Computed values

formula; space group; functional; result
La3FeAl2O9; Cmmm; MACE-MPA-0 (machine-learned potential); volume of the unit cell (Z = 2) 344.1 Å³
CrFeAlB2; Amm2; DFT (r2SCAN); volume of the unit cell (Z = 2) 92.20 Å³
BeAg2GeS4; I-4; DFT (r2SCAN); "volume of the unit cell 316.1 Å³; number of atoms in the cell 16; volume per atom 19.76 Å³"
Be2ZnF6; C222; DFT-PBEsol; "volume of the unit cell 270.8 Å³; number of atoms in the cell 18; volume per atom 15.05 Å³"